Computed values

We ran r²SCAN on ZnHgCd2S4 [No. 6] (-3% (001) biaxial strain) and found that its CBM effective mass is 0.14 m_0. When PbZr3Sr4O12 [No. 229] is calculated with MACE-MPA-0 (machine-learned potential), the longitudinal sound velocity v_l (polycrystalline) is 6.598 km s⁻¹, the polycrystalline transverse sound velocity is 3.707 km s⁻¹ and the Θ_D (elastic) is 497.9 K.